{"formula": "LuScAs₂O₈", "sg": "#119", "case": "[001]–[100] shear strain: +1.5%", "xc": "PBEsol", "remark": "without LO-TO splitting", "top optical phonon [cm⁻¹]": 884}
{"formula": "MgTiIrGa", "sg": "#216", "xc": "r²SCAN", "remark": "without LO-TO splitting", "top optical phonon [cm⁻¹]": 316}
{"formula": "SnSSe", "sg": "#186", "case": "(0001) biaxial strain, ε = +1%", "xc": "rev-vdW-DF2", "remark": "without LO-TO splitting", "top optical phonon [cm⁻¹]": 303}
{"formula": "ordered Cd₀.₇₅Zn₀.₂₅Se", "sg": "#160", "case": "with the lattice vectors of Cd₃ZnS₄", "xc": "PBEsol", "remark": "without LO-TO splitting", "top optical phonon [cm⁻¹]": 263}
{"formula": "Zn₃Te₂Se", "sg": "#9", "xc": "r²SCAN+rVV10", "remark": "without LO-TO splitting", "top optical phonon [cm⁻¹]": 211}
{"formula": "L12 Pt₃In", "case": "+2.4% strain applied along the [001] axis", "xc": "HSE06", "remark": "without LO-TO splitting", "top optical phonon [cm⁻¹]": 184}
{"formula": "Ba₅P₄", "sg": "#64", "case": "under biaxial strain of +3% in the (001) plane, other dimensions fixed", "xc": "r²SCAN", "remark": "without LO-TO splitting", "top optical phonon [cm⁻¹]": 358}
{"formula": "MnPd₂Ga", "sg": "#225", "xc": "PET-OMat-S (machine-learned potential)", "remark": "without LO-TO splitting", "top optical phonon [cm⁻¹]": 204}
{"formula": "BaCaOTe", "sg": "#186", "xc": "SevenNet-0 (machine-learned potential)", "remark": "without LO-TO splitting", "top optical phonon [cm⁻¹]": 529}
{"formula": "BiCrSe₃", "sg": "#11", "xc": "r²SCAN+rVV10", "remark": "without LO-TO splitting", "top optical phonon [cm⁻¹]": 257}
{"formula": "ordered Zn₀.₂₅Hg₀.₇₅Te", "sg": "#38", "xc": "PET-MAD-S 1.6 (machine-learned potential)", "remark": "without LO-TO splitting", "top optical phonon [cm⁻¹]": 163}